First-principles data

| Formula | Space group | Functional | Reuss bulk modulus at 300 K by a learned potential [GPa] |
|---|---|---|---|
| ScZrRu2 | Fm-3m, #225 | a learned potential, Reuss's bound at 300 K, on a structure that the potential relaxed and DFT didn't | 173.8 |